Calculated properties

crystal & space group & method & result \\
\hline
Ni$_4$ScP$_2$ & P4$_2$/mnm & GGA-PBEsol & unit-cell volume 165.9 Å³; number of atoms in the cell 14 \\
Hg$_3$SeTe$_2$ & Imm2 & GGA-PBEsol & unit-cell volume (Z = 2) 390.3 Å³ \\
Cr$_3$ZnCdO$_8$ & P6$_3$mc & PBE+U & unit-cell volume (Z = 2) 303.7 Å³ \\
Cd$_2$Zn$_4$Te$_5$Se & Cm & HSE & unit-cell volume 719.8 Å³; number of formula units Z 2 \\
YScO$_3$ (yttrium scandate) & Pm-3m & GGA-PBE & unit-cell volume (Z = 1) 64.53 Å³ \\
Zr$_2$HfO$_6$ & C2 & GGA-PBEsol & unit-cell volume 447.3 Å³; number of atoms in the cell 18 \\
Cd2BeS2Se & P3m1 & PET-OMAD-S (machine-learned potential) & unit-cell volume 132.4 Å³; number of atoms in the cell 6 \\
CoTmCsS$_3$ & Cmcm & r2SCAN+rVV10 & unit-cell volume 614.2 Å³; number of atoms in the cell 24 \\
La3Rh2CuIn3 & P-62m & r²SCAN & unit-cell volume (9 atoms) 208.3 Å³ \\
CoCeSiH & P4/nmm & MACE-MPA-0 (machine-learned potential) & unit-cell volume (8 atoms) 113.9 Å³ \\
HfCo$_2$Ge & Fm-3m & r²SCAN & unit-cell volume (Z = 4) 215.7 Å³; volume per atom 13.48 Å³ \\
Al$_3$Ga$_4$PAs$_6$ & R3m & r²SCAN & unit-cell volume (hexagonal axes) 943.1 Å³; number of atoms in the cell 42 \\
TaVO5 & Pmc21 & PET-OMat-S (machine-learned potential) & unit-cell volume (14 atoms) 174.1 Å³ \\
AuBa$_2$I$_2$ & R-3m & vdW-DF3-opt2 & unit-cell volume (hexagonal axes) 664.2 Å³; number of formula units Z 3 \\
GaIr$_2$Ti & I4/mmm & MACE-MPA-0 (machine-learned potential) & unit-cell volume 116.5 Å³; number of atoms in the cell 8 \\
Ti3TaTl2C2 & P3m1 & HISS+SOC & unit-cell volume (8 atoms) 119.3 Å³ \\
Al (aluminum) & I4/mmm & AM05 & unit-cell volume 31.83 Å³; number of atoms in the cell 2 \\
Pt$_5$Ni$_3$GeSi$_3$ & Pm & GGA-PBE & unit-cell volume (Z = 1) 171.3 Å³ \\
ordered Pd$_3$Te$_{1.5}$Se$_{0.5}$ & R3 & rev-vdW-DF2 & unit-cell volume (hexagonal axes, 30 atoms) 623.0 Å³ \\
AgY & Pm-3m & vdW-DF2 & unit-cell volume 50.92 Å³; number of formula units Z 1 \\
LiCuS & P63/mmc & r²SCAN & unit-cell volume 88.66 Å³; number of formula units Z 2 \\
Al$_3$Ni$_4$W & I4/mmm & PET-OMat-S (machine-learned potential) & unit-cell volume 201.3 Å³; number of atoms in the cell 16; volume per atom 12.58 Å³ \\
B8 aluminum arsenide & - & LDA & unit-cell volume 70.99 Å³; number of atoms in the cell 4 \\
TaAs (tantalum arsenide) & P6$_3$/mmc & SevenNet-l3i5 (machine-learned potential) & unit-cell volume 70.23 Å³; number of formula units Z 2 \\
NbS$_2$F$_2$ & P-1 & r2SCAN+rVV10 & unit-cell volume 165.6 Å³; number of atoms in the cell 10; volume per atom 16.56 Å³ \\
Al$_4$Be$_4$C$_5$ & P-3m1 & r²SCAN & unit-cell volume 121.3 Å³; number of atoms in the cell 13 \\
MnF$_2$ (manganese(II) fluoride) & Pa-3 & GGA-PBE & unit-cell volume 147.7 Å³; number of atoms in the cell 12; volume per atom 12.31 Å³ \\
AlB3N4 & P-4m2 & optB86b-vdW & unit-cell volume (8 atoms) 55.83 Å³ \\
RhCu & Cmmm & LDA & unit-cell volume 50.05 Å³; number of formula units Z 2 \\
Zn$_5$Cu$_2$Ni$_5$ & C2/m & r²SCAN & unit-cell volume 278.4 Å³; number of formula units Z 2; volume per atom 11.60 Å³ \\
Ru$_2$MoTi & P4/mmm & PET-OMat-S (machine-learned potential) & unit-cell volume (Z = 1) 58.89 Å³ \\
MoTi3Si4 & Pmm2 & r²SCAN & unit-cell volume 117.8 Å³; number of formula units Z 1 \\